r2SCAN+U+rVV10 shifted to the HSE06 gap gives Tl2MoI2Cl4 in C2/m, No. 12 a static index of refraction (electronic only) of 2.30, an electronic part of the relative permittivity (εel) of 5.30, a real part of the complex refractive index at 589 nm of 2.42, a zero-frequency electronic birefringence Δn(0) of 0.089, a birefringence (λ = 589 nm) of 0.108 and a threshold energy for direct absorption of 1 per micrometer of 1.60 eV.